Computed values

monoclinic PbMnInCl5 (space group C2/c, no. 15) was studied in r2SCAN+U+rVV10, where its energy above the convex hull equals 95 meV atom⁻¹, its density ρ equals 3.74 g/cc and its ΔHf (incl. SOC) equals -1.243 eV per atom. Within r2SCAN+U, rhombohedral CeCr(BO3)2 (space group R-3, no. 148) is found to have an energy above the convex hull of 7 meV atom⁻¹ and a density ρ of 4.71 g/cc.